First-principles data

K₃SbTe₄ (space group I-43m, cubic) by r²SCAN+rVV10 => mean atomic volume 37.6 Å³/atom
Sr₃MnO₄ (space group Pmn2₁, orthorhombic) by DFT (r2SCAN) => mean atomic volume 16.0 Å³/atom
Bi₃AsO₇ (space group P-1, triclinic) by r²SCAN with spin–orbit coupling => spin-splitting energy ΔE (VB) 0.00 meV, α (VB spin splitting) 0.00 eV Å, conduction-band spin splitting 0.00 meV, CB spin-splitting coefficient α 0.00 eV Å
CsBiMgI₆ (space group P312, trigonal) by r²SCAN+rVV10 => magnitude of the Bi quadrupole coupling constant 14.7 MHz, highest pure quadrupole resonance frequency of bismuth 2.45 MHz, Vzz at the Mg nucleus -0.09 ×10²¹ V/m², EFG asymmetry (Mg) 0.00, magnitude of the Mg quadrupole coupling constant 0.435 MHz, highest pure quadrupole resonance frequency of magnesium 0.130 MHz
La₂ZnSe₄ (space group P2₁/m, monoclinic) by r²SCAN+rVV10 => ΔE_hull 85 meV per atom, atomization energy per atom 4.83 eV per atom, D_calc 5.95 g cm⁻³; vs expt.: La2ZnSe4 (phase not stated): density 5.68 g/cm³ (calculated from X-ray cell)
CaY₄Te₅ (space group I4/m, tetragonal) by r²SCAN+rVV10 => C16 26.9 GPa
Hf₂BeGe₃Se (space group P4/nmm, tetragonal) by DFT (r2SCAN) => mean atomic volume 16.9 Å³/atom
RbEuSe₂ (space group R-3m, rhombohedral) by PET-OMat-S (machine-learned potential) => mean atomic volume 33.4 Å³/atom